Within PBE, AgCu2AuSn2 [I4mm] is found to have a volume of the unit cell (12 atoms) of 230.1 Å³.

Within PBEsol, CeRh2B2C [I4/mmm] is found to have a volume of the unit cell (12 atoms) of 147.3 Å³.

Within MACE-MPA-0 (machine-learned potential), CdCuAs [I41md] is found to have a volume of the unit cell of 234.6 Å³, a number of formula units Z of 4 and a volume per atom of 19.55 Å³.

CsHBrCl [Ima2] was studied in r2SCAN+rVV10, where its volume of the unit cell equals 501.8 Å³ and its number of atoms in the cell equals 16.

Ti6ScInN2 [P4/mmm] was studied in r2SCAN, where its volume of the unit cell equals 150.3 Å³ and its number of atoms in the cell equals 10.

GaAlBi2 [I-42d] was studied in LDA, where its volume of the unit cell equals 495.0 Å³ and its number of formula units Z equals 4.

Within r2SCAN, YRuSi [P4/nmm] is found to have a volume of the unit cell (6 atoms) of 115.0 Å³.

Within MACE-MPA-0 (machine-learned potential), Ir3CuAl4 [P2/m] is found to have a volume of the unit cell of 110.6 Å³ and a number of atoms in the cell of 8.

Within PET-OMAD-S (machine-learned potential), Mg4LaCd [P4/mmm] is found to have a volume of the unit cell (6 atoms) of 143.7 Å³.

breathing pyrochlore LiGaCr4O8 was studied in r2SCAN+U, where its volume of the unit cell equals 562.8 Å³, its number of atoms in the cell equals 56 and its volume per atom equals 10.05 Å³.

Nb2NiGe2 [C2/m] was studied in PBEsol, where its volume of the unit cell equals 297.8 Å³, its number of formula units Z equals 4 and its volume per atom equals 14.89 Å³.

Within LDA, LiSbS [P21/m] is found to have a volume of the unit cell (Z = 2) of 131.2 Å³.

Within HSE06, CdZnS2 [Cm] is found to have a volume of the unit cell of 360.9 Å³ and a number of atoms in the cell of 16.

KBiZr2O6 [P4/mmm] was studied in PBE, where its volume of the unit cell (10 atoms) equals 143.8 Å³ and its volume per atom equals 14.38 Å³.

Within MACE-MPA-0 (machine-learned potential), Ta2W5 [R-3m] is found to have a volume of the unit cell (hexagonal axes, 21 atoms) of 348.8 Å³.

Within PBE+U, CoIn2MnO6 [P21/c] is found to have a volume of the unit cell of 220.8 Å³ and a number of atoms in the cell of 20.

Within PET-MAD-S 1.6 (machine-learned potential), Au8Pb2Sb [C2/m] is found to have a volume of the unit cell (22 atoms) of 470.7 Å³.

AgCa2GaTe4 [I-42m] was studied in PBEsol, where its volume of the unit cell equals 576.9 Å³ and its number of atoms in the cell equals 16.

Within PBEsol, Sc2GeSe [Cmcm] is found to have a volume of the unit cell (Z = 4) of 306.0 Å³.

HfSnO4 [P4/mmm] was studied in r2SCAN, where its volume of the unit cell equals 64.77 Å³ and its number of formula units Z equals 1.

Within r2SCAN+rVV10, HfZr2Se3Te3 [P3m1] is found to have a volume of the unit cell (9 atoms) of 253.2 Å³ and a volume per atom of 28.14 Å³.

Within LDA, W3Mo [Fm-3m] is found to have a volume of the unit cell of 245.4 Å³ and a number of atoms in the cell of 16.

Ba2Cd(CN)6 [C2] was studied in r2SCAN, where its volume of the unit cell equals 646.2 Å³ and its number of atoms in the cell equals 30.

Within r2SCAN+U, KMoO2 [R-3m] is found to have a volume of the unit cell (hexagonal axes, Z = 3) of 165.4 Å³.

Within PET-OMat (a learned potential that was trained on PBE), at its own relaxed structure and not DFT's, CoB [Pnma] is found to have a volume of the unit cell (Z = 4) of 62.16 Å³.

Within PBEsol, tetragonal tungsten silicide [I4/mmm] is found to have a volume of the unit cell of 80.27 Å³, a number of formula units Z of 2 and a volume per atom of 13.38 Å³.

Within r2SCAN+U, TaVO4 [I41md] is found to have a volume of the unit cell (Z = 4) of 266.4 Å³.

TiSiC2 [P3m1] was studied in TPSS, where its volume of the unit cell (Z = 1) equals 46.98 Å³ and its volume per atom equals 11.75 Å³.

Within PBEsol, Mg4TeS3O16 [P-43m] is found to have a volume of the unit cell of 512.5 Å³ and a number of formula units Z of 1.

AgCuTi2 [P3m1] was studied in r2SCAN, where its volume of the unit cell equals 64.22 Å³ and its number of atoms in the cell equals 4.

Within MACE-MPA-0+D3(BJ) (machine-learned potential), AlCdInO4 [R3m] is found to have a volume of the unit cell (hexagonal axes, Z = 3) of 261.1 Å³.

rubidium monouranate [I4/mmm] was studied in rVV10+U, where its volume of the unit cell equals 270.3 Å³, its number of formula units Z equals 2 and its volume per atom equals 19.31 Å³.